| Crystal | Space group | System | Theory | Result |
|---|---|---|---|---|
| CdMgSe2 | Cm | - | PBEsol | mean linear thermal expansion coefficient at 300 K 3.037 10⁻⁶/K; mean Grüneisen parameter at 300 K 0.316; heat capacity at constant pressure at 300 K 94.24 J/(mol K); entropy at 298.15 K 153.92 J/(mol K) |
| InPtScLi | F-43m | - | r2SCAN | energy above hull 0.0 meV/atom; cohesive energy 4.30 eV/atom; states at Fermi level 0.66 per eV per atom; unenhanced Sommerfeld coefficient 6.20 mJ/(mol K²); density 8.67 g/cm³; formation energy with spin-orbit coupling -0.874 eV/atom |
| MgP2 | I4122 | - | r2SCAN | lowest optical phonon at the zone centre (negative if imaginary) 138.6 cm⁻¹; mean linear thermal expansion coefficient at 300 K 5.223 10⁻⁶/K; mean Grüneisen parameter at 300 K 0.470; heat capacity at constant pressure at 300 K 64.32 J/(mol K); entropy at 298.15 K 72.15 J/(mol K) |
| Al4AgPd3Y2 | P-4m2 | - | r2SCAN | energy above hull 65 meV/atom; cohesive energy 4.54 eV/atom; states at Fermi level 0.64 per eV per atom; unenhanced Sommerfeld coefficient 15.0 mJ/(mol K²); density 6.32 g/cm³ |
| RuSb4 | C2/c | - | r²SCAN+rVV10 | energy above hull 97 meV/atom; cohesive energy 3.66 eV/atom; states at Fermi level 0.03 per eV per atom; unenhanced Sommerfeld coefficient 0.40 mJ/(mol K²); density 7.44 g/cm³; formation energy with spin-orbit coupling -0.080 eV/atom |
| In9YLa2 | P4/mmm | - | r2SCAN | energy above hull 5 meV/atom; cohesive energy 3.37 eV/atom; states at Fermi level 0.48 per eV per atom; unenhanced Sommerfeld coefficient 13.6 mJ/(mol K²); density 7.38 g/cm³ |
| GaCr3CN | P-3m1 | - | r2SCAN | energy above hull 36 meV/atom; cohesive energy 4.61 eV/atom; states at Fermi level 0.44 per eV per atom; unenhanced Sommerfeld coefficient 6.18 mJ/(mol K²); density 6.48 g/cm³ |
| IrCo2 | C2/m | (001) surface, 11.6 Å film | PBEsol+DMFT | electronic heat capacity coefficient γ 41.37 mJ/(mol K²) |
| Y8CTe3S3 | R-3m | - | r²SCAN+rVV10 | energy above hull 77 meV/atom; cohesive energy 5.57 eV/atom; states at Fermi level 0.48 per eV per atom; unenhanced Sommerfeld coefficient 16.9 mJ/(mol K²); density 5.24 g/cm³; formation energy with spin-orbit coupling -1.621 eV/atom |
| A15 SnZr3 | Pm-3n | - | r2SCAN | isochoric heat capacity (50 K) 39.6 J/(mol K); isochoric heat capacity (100 K) 75.6 J/(mol K); isochoric heat capacity (200 K) 92.8 J/(mol K); isochoric heat capacity (298 K) 96.4 J/(mol K); isochoric heat capacity (600 K) 98.8 J/(mol K); isochoric heat capacity (1000 K) 99.6 J/(mol K) |
| FeBSi | C2/m | - | PBEsol+DMFT | electronic heat capacity coefficient γ 14.538 mJ/(mol K²) |
| Ta2ZnC | P63/mmc | - | r2SCAN | energy above hull 79 meV/atom; cohesive energy 6.70 eV/atom; states at Fermi level 0.23 per eV per atom; unenhanced Sommerfeld coefficient 2.20 mJ/(mol K²); density 12.82 g/cm³; formation energy with spin-orbit coupling -0.455 eV/atom |
| SrIn4Sn4 | P42/nmc | - | r2SCAN | energy above hull 131 meV/atom; cohesive energy 2.81 eV/atom; states at Fermi level 0.18 per eV per atom; unenhanced Sommerfeld coefficient 3.78 mJ/(mol K²); density 6.34 g/cm³; formation energy with spin-orbit coupling -0.096 eV/atom |
| Y2Pd12Sn7 | P-3 | - | r2SCAN | energy above hull 57 meV/atom; cohesive energy 4.44 eV/atom; states at Fermi level 0.32 per eV per atom; unenhanced Sommerfeld coefficient 15.8 mJ/(mol K²); density 9.47 g/cm³; formation energy with spin-orbit coupling -0.615 eV/atom |
| ZrPdIn | Cmcm | - | PBEsol+DMFT | electronic heat capacity coefficient γ 4.440 mJ/(mol K²) |
| Cu7Pd | Fm-3m | - | r2SCAN | energy above hull 6 meV/atom; cohesive energy 3.97 eV/atom; states at Fermi level 0.26 per eV per atom; unenhanced Sommerfeld coefficient 4.80 mJ/(mol K²); density 9.57 g/cm³ |